crystal  symmetry  theory  lightness in the CIE L*a*b* color space  redness (a*)  b* coordinate in CIELAB colour space  metric chroma C*_ab
YHfPd2  P4/mmm  r²SCAN  73  6  15  16
spinel CuCo2Se4  Fd-3m  r²SCAN  74  -4  5  6
WNiP8  P-31c  r²SCAN  76  0.00  3  3
Ga2AlSn  R-3m  r²SCAN  94  0.00  0.00  0.00
CaMg2Au6  Immm  r²SCAN  87  -3  6  7
BaNi2Sb2  P21/m  r²SCAN  65  8  0.00  8
ScMgAg  P-62m  r²SCAN  82  1  8  8
Zr5Fe4Ir  P4/mmm  r²SCAN  76  2  2  2
ZrTaIr2  Amm2  r²SCAN  77  -2  0.00  2
LaYPt4  F-43m  r²SCAN  82  -2  6  7
ScPt5B  P4/mmm  r²SCAN  78  -1  -1  2
Au4Ga  Cmmm  r²SCAN  91  0.00  13  13
Rh2PdSn  P4/mmm  r²SCAN  82  1  5  5
CaMnRuO6  P312  r²SCAN+U  62  3  9  10
ZrVB4  P6/mmm  r²SCAN  75  1  3  4
Hf2AgIn3  P4/mmm  r²SCAN  78  2  0.00  2
Y2Pd4Ga3Al  P-4m2  r²SCAN  80  5  17  18
Y2Ir3Ge4  Cmce  r²SCAN  73  1  2  2
Pd15Bi4Sb  P4/mmm  r²SCAN  85  1  2  2
Ti3NbAl3  P63/m  r²SCAN  78  3  -2  4
BaGa2AlGe  Imm2  r²SCAN  82  0.00  -1  1
TaGeSi  P4/nmm  r²SCAN  72  -1  -4  5
Sc2TiRh3  Cmmm  r²SCAN  71  4  5  6
Ti2RhGa  Cmmm  r²SCAN  80  -2  6  6
Ce5Fe2B6  R-3m  r²SCAN  77  1  0.00  1
Mo4Rh5Zn  P4/mmm  r²SCAN  85  -1  1  1
Ag4Cl5  P-1  r²SCAN+rVV10  33  0.00  -6  6
AgAuIn  P4/nmm  r²SCAN  87  3  3  4
CoRhPt6  P4/mmm  r²SCAN  88  0.00  1  1
Ag4SbS5  I4/m  r²SCAN  58  7  -5  9
Ca2AuSn  Fm-3m  r²SCAN  79  3  -1  3
ScPtAg  Cmcm  r²SCAN  76  -2  10  10